Calculated properties

We ran DFT (r2SCAN) on a-W$_{58}$B$_{37}$Ta$_{5}$ (remark: a learned potential made the glass; this method failed its lab check) and found that its total thermal conductivity (600 K) is 9.34 W/(m K).
We ran DFT (r2SCAN) on a-Ta$_{65}$Ir$_{21}$Si$_{14}$ (remark: a learned potential made the glass; this method failed its lab check) and found that its total thermal conductivity (100 K) is 1.74 W/(m K), its total thermal conductivity (150 K) is 2.43 W/(m K), its total thermal conductivity (200 K) is 3.09 W/(m K), its total thermal conductivity (250 K) is 3.75 W/(m K), its total thermal conductivity (400 K) is 5.75 W/(m K) and its total thermal conductivity (500 K) is 7.11 W/(m K).
When a-W$_{70}$B$_{18}$Nb$_{12}$ is calculated with DFT (r2SCAN) (remark: a learned potential made the glass; this method failed its lab check), the total thermal conductivity (600 K) is 10.1 W/(m K).
We ran DFT (r2SCAN) on a-Cu$_{72}$Nb$_{28}$ (remark: a learned potential made the glass; the alloy has partly unmixed; this method failed its lab check) and found that its total thermal conductivity (100 K) is 2.56 W/(m K), its total thermal conductivity (150 K) is 3.63 W/(m K), its total thermal conductivity (200 K) is 4.64 W/(m K), its total thermal conductivity (250 K) is 5.64 W/(m K), its total thermal conductivity (400 K) is 8.64 W/(m K) and its total thermal conductivity (500 K) is 10.6 W/(m K).
When amorphous Ni51N28Si21 is calculated with DFT (r2SCAN) (remark: a learned potential made the glass; the alloy has partly unmixed; this method failed its lab check), the total thermal conductivity (100 K) is 1.29 W/(m K), the total thermal conductivity (150 K) is 1.84 W/(m K), the total thermal conductivity (200 K) is 2.33 W/(m K), the total thermal conductivity (250 K) is 2.80 W/(m K), the total thermal conductivity (400 K) is 4.14 W/(m K) and the total thermal conductivity (500 K) is 5.03 W/(m K).
When melt-quenched amorphous Cu$_{58}$Si$_{28}$P$_{14}$ is calculated with DFT (r2SCAN) (remark: a learned potential made the glass; this method failed its lab check), the total thermal conductivity (100 K) is 1.49 W/(m K), the total thermal conductivity (150 K) is 2.14 W/(m K), the total thermal conductivity (200 K) is 2.75 W/(m K), the total thermal conductivity (250 K) is 3.33 W/(m K), the total thermal conductivity (400 K) is 5.00 W/(m K) and the total thermal conductivity (500 K) is 6.10 W/(m K).